Crystal, Symmetry, System, expt., Theory, Result
PbLi2Sn, Fm-3m, -, -, MACE-MPA-0 (machine-learned potential), lowest q = 0 optical phonon frequency ν_opt (minus sign if imaginary) 54.21 cm^-1
wurtzite ZnS, P63mc, +2.25% biaxial strain in the (0001) plane, -, DFT (LDA), lowest q = 0 optical phonon frequency ν_opt (minus sign if imaginary) 68.50 cm^-1
hexagonal Lu2O3, -, "(0001) biaxial strain, ε = +1.5%", -, PET-OMat-S (machine-learned potential), lowest q = 0 optical phonon frequency ν_opt (minus sign if imaginary) 101.0 cm^-1
NbWCo6, P-6m2, -, -, DFT (r2SCAN), lowest q = 0 optical phonon frequency ν_opt (minus sign if imaginary) 121.3 cm^-1
NaZnAs, P4/nmm, -2.25% biaxial strain in the (001) plane, -, DFT-PBEsol, "lowest q = 0 optical phonon frequency ν_opt (minus sign if imaginary) 71.08 cm^-1; average κ_L at room temperature 2.970 W m⁻¹ K⁻¹; κ_L (⊥ c, 300 K) 3.615 W m⁻¹ K⁻¹; κ_L along the c axis at room temperature 1.681 W m⁻¹ K⁻¹; Tr(κ_L)/3 at room temperature with zero isotopic mass variance 2.985 W m⁻¹ K⁻¹"
LaHg2, P6/mmm, -, -, DFT-PBEsol, lowest q = 0 optical phonon frequency ν_opt (minus sign if imaginary) 46.99 cm^-1
HfZrTiN3, I4mm, -, -, DFT-PBEsol, lowest q = 0 optical phonon frequency ν_opt (minus sign if imaginary) 145.4 cm^-1; phonon contribution to the basal-plane electrical resistivity at room temperature 20.09 μΩ cm; c-axis ρ_e-ph at room temperature 41.04 μΩ cm; electron-phonon coupling constant λ 0.845; electronic mean free path ℓ at room temperature 3.820 nm
spinel Mg2SiO4, -, -, "Mg2SiO4 (forsterite, Pnma): thermal conductivity = 3.3 W/(m K) (ceramic)", DFT-PBEsol, lowest q = 0 optical phonon frequency ν_opt (minus sign if imaginary) 201.9 cm^-1; average κ_L at room temperature 31.30 W m⁻¹ K⁻¹; Tr(κ_L)/3 at room temperature with zero isotopic mass variance 32.22 W m⁻¹ K⁻¹